DFT results

formula, symmetry, case, functional, remark, result
Zr₄InGeN₂, "P6̄m2, no. 187", -, r²SCAN, -, D(E_F) 0.41 per eV per atom
Cd₃SeS₂, "Fdd2, no. 43", "substitutional Li on the Cd site (Li_Cd), 16b position, fractional coordinates 0.01, 0.42, 0.51, optimal growth conditions for forming the defect", r2SCAN+rVV10 with HSE06 band edges, further charges may be stable, formation energy ΔE_f with the Fermi level at the center of the bandgap 0.46 eV